Computed values

Q: What does r2SCAN meta-GGA give for Sr2Sb2O7 [Imma]?
A: The electron mass (along b) is 0.32 m_e, the electron mass (along a) is 0.35 m_e and the electron mass (along c) is 0.36 m_e.

Task: estimate the r²SCAN with HSE06 band edges result for Ru on Y's site in NaYRuH6 [F-43m] (in the growth that favours it most) (remark: further charges may be stable).
Answer: formation energy with Fermi level at valence band top (charge +1) 5.20 eV, formation energy with Fermi level at valence band top (charge 0) 7.00 eV, formation energy with Fermi level at valence band top (charge -1) 9.40 eV, formation energy with Fermi level at valence band top (charge -2) 12.92 eV and formation energy with Fermi level at valence band top (charge -3) 16.97 eV